According to PET-OMATPES scaled to r2SCAN, in a cluster expansion on structures that the potential relaxed and DFT didn't, NiCuSn$_2$ (No. 194) (pair: Cu Ni) (remark: or higher) has a temperature at which the structure becomes fully disordered in a machine-learning potential's cluster expansion, rescaled to DFT of 4000 K.